{"formula": "Ni6In2C", "sg": "Fm-3m, No. 225", "xc": "PBEsol+DMFT", "electronic heat capacity coefficient γ [mJ/(mol K²)]": 20.187}
{"formula": "ZnC2O4·2H2O", "sg": "C2/c, No. 15", "xc": "r2SCAN+rVV10", "vibrational entropy (50 K) [J/(mol K)]": 14, "vibrational entropy (100 K) [J/(mol K)]": 48, "vibrational entropy (200 K) [J/(mol K)]": 118, "vibrational entropy (298 K) [J/(mol K)]": 179, "vibrational entropy (600 K) [J/(mol K)]": 321, "vibrational entropy (1000 K) [J/(mol K)]": 450}
{"formula": "Ti9Co8Sn3C6", "sg": "P4/mmm", "case": "double counting: fixed, bands: pbesol, kelvin: 600", "xc": "PBEsol+DMFT at 600 K with a fixed double counting", "magnetic ions' share of the states at the poorer edge of the gap by DMFT, taken as 0 if there is no gap or a wide band sets it [%]": 0.00, "electronic heat capacity coefficient by DMFT [mJ/(mol K²)]": 112}
{"formula": "Ce2PdGa12", "sg": "P4/nbm, No. 125", "xc": "r2SCAN meta-GGA", "energy above hull [meV/atom]": 3, "cohesive energy [eV/atom]": 3.55, "states at Fermi level [per eV per atom]": 0.31, "unenhanced Sommerfeld coefficient [mJ/(mol K²)]": 10.8, "density [g/cm³]": 7.05}
{"formula": "Ba3YbTa2O9", "sg": "P-3m1", "xc": "r2SCAN meta-GGA", "energy above hull [meV/atom]": 0.0, "cohesive energy [eV/atom]": 6.65, "states at Fermi level [per eV per atom]": 0.24, "unenhanced Sommerfeld coefficient [mJ/(mol K²)]": 8.4, "density [g/cm³]": 8.23, "formation energy with spin-orbit coupling [eV/atom]": -3.344}
{"formula": "Ru3Co2Rh3", "sg": "Pmm2, No. 25", "xc": "PBEsol+DMFT", "electronic heat capacity coefficient γ [mJ/(mol K²)]": 44.400}
{"formula": "Ti2PdAl8", "sg": "P4/mmm", "xc": "r2SCAN meta-GGA", "energy above hull [meV/atom]": 59, "cohesive energy [eV/atom]": 4.28, "states at Fermi level [per eV per atom]": 0.52, "unenhanced Sommerfeld coefficient [mJ/(mol K²)]": 13.5, "density [g/cm³]": 3.95}
{"formula": "BaNi2As2", "sg": "C2/m, No. 12", "xc": "PBEsol+DMFT", "electronic heat capacity coefficient γ [mJ/(mol K²)]": 8.995}